[AFQMC] CaSiN2 (I-42d): energy of cohesion = 5.471 eV per atom
[r²SCAN+rVV10] BaTeSe4 (C2/c): energy of cohesion = 3.36 eV per atom, density = 5.18 g/cc, DFT+SOC formation energy = -0.770 eV per atom
[r²SCAN+rVV10] orthorhombic CsZnUSe3 (Cmcm, #63): energy of cohesion = 4.13 eV per atom, density = 5.97 g/cc, DFT+SOC formation energy = -1.346 eV per atom
[r²SCAN+rVV10] rhombohedral CsCePo2 (R-3m, #166): energy of cohesion = 3.93 eV per atom, density = 6.43 g/cc
[r²SCAN+rVV10] monoclinic Ba6PdP (C2/m, #12): energy of cohesion = 3.15 eV per atom, density = 3.83 g/cc
[r²SCAN+rVV10] monoclinic K2CaNpTe4 (P2/m, #10): energy of cohesion = 3.81 eV per atom, density = 5.00 g/cc, DFT+SOC formation energy = -1.429 eV per atom
[r2SCAN] tetragonal BaSr11 (P4/mmm, #123): energy of cohesion = 1.81 eV per atom, density = 2.62 g/cc
[r2SCAN] BaSrCa6 (P-6m2): energy of cohesion = 2.01 eV per atom, density = 2.03 g/cc